{"formula": "orthorhombic S2Te", "sg": "Pbcn", "xc": "r²SCAN+rVV10", "energy above the convex hull [meV/atom]": 83, "crystal binding energy relative to isolated atoms [eV/atom]": 2.80, "mass per unit volume [g cm⁻³]": 3.71, "formation energy per atom including spin-orbit coupling [eV/atom]": 0.094}
{"formula": "hexagonal CuS2Ta", "sg": "P6_3/mmc", "xc": "HSE06", "theoretical Eg^dir [eV]": 1.25, "theoretical E_gap with SO coupling [eV]": 0.14, "theoretical minimum vertical band gap in the presence of SOC [eV]": 1.22}
{"formula": "monoclinic Pt2Se5TeTi", "sg": "Cm", "case": "at p = 6 GPa", "xc": "r²SCAN+D3(BJ)", "lowest q = 0 optical phonon frequency ν_opt (minus sign if imaginary) [cm-1]": 52.29}
{"formula": "orthorhombic AlGa2N3", "sg": "Imm2", "xc": "r2SCAN", "stiffness coefficient c11 [GPa]": 397, "stiffness coefficient c12 [GPa]": 52.5, "stiffness coefficient c13 [GPa]": 156, "stiffness coefficient c22 [GPa]": 396, "stiffness coefficient c23 [GPa]": 156, "stiffness coefficient c33 [GPa]": 291}
{"formula": "orthorhombic Ga2GeO5", "sg": "Cmcm", "case": "V_Ge center", "xc": "HSE06", "ε(2-/4-) − Ev [eV]": 3.50, "Ec − ε(2-/4-) [eV]": 1.05}
{"formula": "pyrite-type CuTe2", "xc": "r2SCAN", "formation energy per atom [eV/atom]": -0.01}
{"formula": "CsBa2Br5", "sg": "P21/c", "xc": "r²SCAN+rVV10", "remark": "without LO-TO splitting", "ω_max(Γ) [cm-1]": 141}
{"formula": "rhombohedral AuFO2Sr2", "sg": "R-3m", "xc": "r2SCAN", "5d orbital population per Au atom (occupied states)": 9.4, "centre of gravity of the occupied Au 5d states with respect to the top of the valence band [eV]": -2.45, "2p orbital population per O atom (occupied states)": 5.2, "centre of gravity of the occupied O 2p states with respect to the top of the valence band [eV]": -2.09, "2p orbital population per F atom (occupied states)": 5.8, "centre of gravity of the occupied F 2p states with respect to the top of the valence band [eV]": -4.43}
{"formula": "monoclinic HfS6Zr2", "sg": "C2/m", "case": "300 K", "xc": "r²SCAN+rVV10", "phonon frequency below which 50% of the heat is carried for a grain size of 100 nm [cm-1]": 63, "phonon frequency below which 90% of the heat is carried for a grain size of 100 nm [cm-1]": 156}
{"formula": "monoclinic BaGaO5Sb", "sg": "C2/c", "case": "holes", "xc": "HSE06 + SOC", "maximum PF/τ at 300 K [×10¹⁰ W/(m K² s)]": 12, "maximum PF/τ at 600 K [×10¹⁰ W/(m K² s)]": 17, "maximum PF/τ at 900 K [×10¹⁰ W/(m K² s)]": 18}
{"formula": "monoclinic InS3Sb(100) surface", "sg": "P2_1/m", "xc": "r²SCAN+rVV10", "surface ionization energy [eV]": 5.74}
{"formula": "trigonal ordered Ga0.25Al0.75P", "sg": "P3m1", "case": "Si_P center", "xc": "the study of a defect (r²SCAN, against HSE06's band edges, with one trapped carrier's self-interaction removed)", "defect formation energy at mid-gap under the most favorable growth conditions [eV]": 1.21}
{"formula": "rhombohedral Be2Mg2Te5Zn", "sg": "R3m", "xc": "MS2", "theoretical E_gap [eV]": 0.00}
{"formula": "orthorhombic Au6CaCu6", "sg": "Immm", "xc": "r2SCAN", "average Bader volume of Ca [Å^3]": 12.3, "average Bader volume of Cu [Å^3]": 11.6, "average Bader volume of Au [Å^3]": 20.1}
{"formula": "orthorhombic ordered Cd0.5Mg0.5S", "sg": "Pmn2_1", "case": "[001] axis strained uniaxially by +2.4%", "xc": "r2SCAN", "lowest q = 0 optical phonon frequency ν_opt (minus sign if imaginary) [cm-1]": 48.70, "average high-frequency dielectric constant": 4.520, "orientationally averaged refractive index in the long-wavelength limit": 2.126}
{"formula": "monoclinic LaO6S2Tl", "sg": "C2/c", "xc": "r2SCAN", "6s orbital population per Tl atom (occupied states)": 1.9, "centre of gravity of the occupied Tl 6s states with respect to the top of the valence band [eV]": -3.32, "6p orbital population per Tl atom (occupied states)": 0.6, "centre of gravity of the occupied Tl 6p states with respect to the top of the valence band [eV]": -2.61, "5d orbital population per La atom (occupied states)": 1.1, "centre of gravity of the occupied La 5d states with respect to the top of the valence band [eV]": -4.44}
{"formula": "LaTi11O20", "sg": "P-1", "xc": "r²SCAN+U", "electron DOS effective mass [m0]": 11, "effective density of states in the conduction band at 300 K [per cm³]": 8.7e+20, "separation between the lowest conduction band and the next one of the same spin [eV]": 0.05, "effective hole mass [m0]": 23, "hole density-of-states effective mass [m0]": 9.5, "effective valence band density of states (300 K) [per cm³]": 7.3e+20}
{"formula": "NiRh6Ga", "sg": "C2/m", "xc": "r2SCAN", "stiffness coefficient c46 [GPa]": 2.6}
{"formula": "tetragonal B2FeIrY", "sg": "I-4m2", "xc": "r²SCAN+rVV10", "density of states within about 0.2 eV of the Fermi energy [states/eV per atom]": 0.371}
{"formula": "tetragonal LaRh2Sn2", "sg": "P4/nmm", "xc": "r2SCAN", "absorption cross section per unit volume of a small sphere in water from 400 to 700 nm [μm²/μm³]": 22, "absorption cross section per unit volume of a small sphere in water from 700 to 1350 nm [μm²/μm³]": 7.1}
{"formula": "MnCu3", "sg": "Pm-3m", "xc": "r2SCAN", "vibrational free energy at 50 K [meV/atom]": 30, "vibrational free energy at 100 K [meV/atom]": 27, "vibrational free energy at 200 K [meV/atom]": 9, "vibrational free energy at 298 K [meV/atom]": -20, "vibrational free energy at 600 K [meV/atom]": -152, "vibrational free energy at 1000 K [meV/atom]": -386}
{"formula": "Ni3Ge/AlGaN2(0001)", "xc": "r²SCAN with HSE06 band edges", "remark": "this method failed its lab check", "Schottky barrier height for electrons [eV]": 1.96, "Schottky barrier height for holes [eV]": 2.22}
{"formula": "triclinic C16H17BrN2O4", "sg": "P-1", "xc": "r²SCAN+rVV10", "effective mass of holes at 14° to the b-axis [m0]": 5.2, "effective hole mass 13° away from the [10−1] direction [m0]": 6.5, "mh at 27° to [100] [m0]": 22}
{"formula": "amorphous Se-Sb-Ge (10 at.% Sb and 7 at.% Ge, balance Se)", "xc": "r²SCAN+rVV10", "remark": "a learned potential made the glass", "harmonic cV at 500 K [J/g·K]": 0.296, "harmonic cV at 600 K [J/g·K]": 0.298}
{"formula": "Fe8Pt", "sg": "I4/mmm", "xc": "r2SCAN", "net spin moment [μB/atom]": 2.49}
{"formula": "orthorhombic Ir3O6Tl", "sg": "Cmcm", "xc": "r2SCAN", "atomic volume [Å^3/atom]": 16.2}
{"formula": "orthorhombic NaCN2H", "sg": "Pbcm", "xc": "r2SCAN", "modulus of elasticity in shear [GPa]": 16.5, "elastic modulus [GPa]": 41.9, "Poisson ratio (ν)": 0.27, "mass per unit volume [g cm⁻³]": 1.84, "bulk modulus of elasticity [GPa]": 28.5, "Ranganathan–Ostoja-Starzewski anisotropy index": 0.56}
{"formula": "orthorhombic Ba4Mn3O10", "sg": "Cmce", "xc": "r²SCAN+U and HSE06", "ε_inf": 4.76, "ionic permittivity": 14.5, "refractive index (RI)": 2.18, "birefringence δ": 0.122, "reflectivity below the band gap": 0.138, "high-frequency polarizability α∞ [Å³ per formula unit]": 31.7}
{"formula": "Ti3Au/Ge(110)", "xc": "r²SCAN with HSE06 band edges", "remark": "this method failed its lab check", "Schottky barrier height for electrons [eV]": 0.59, "Schottky barrier height for holes [eV]": 0.06}
{"formula": "monoclinic Au2InNiO6", "sg": "C2/c", "xc": "r²SCAN+U", "B/G": 2.39, "longitudinal sound velocity vL [km s⁻¹]": 4.91, "transverse speed of sound [km s⁻¹]": 2.54, "average sound velocity [km s⁻¹]": 2.85, "TD [K]": 372, "minimum lattice thermal conductivity κ_min [W/(m K)]": 1.1}
{"formula": "tetragonal BGe2P", "sg": "I-42d", "xc": "MACE-MPA-0 (machine-learned potential)", "bulk modulus K [GPa]": 114}
{"formula": "triclinic I4NaV", "sg": "P-1", "xc": "HSE06", "max. abs. magnetic moment per V atom (within atomic spheres) [Bohr magnetons]": 2.02}